When WNi2Se4 (space group I-42m) is calculated with r²SCAN+rVV10, the largest spin magnetic moment in an atom-centered sphere is 0.66 μB and the energy of the most stable non-altermagnetic spin configuration with respect to the most stable altermagnetic one is -68 meV per magnetic atom. When MnPd14Ga (space group P4/mmm) is calculated with DFT (r2SCAN), the largest spin magnetic moment in an atom-centered sphere is 4.19 μB. We ran DFT (r2SCAN) on CrRh2Te4 (space group C2/m) and found that its largest spin magnetic moment in an atom-centered sphere is 3.55 μB. We ran r²SCAN+U on HfFeF6 (space group Immm) and found that its largest spin magnetic moment in an atom-centered sphere is 3.51 μB.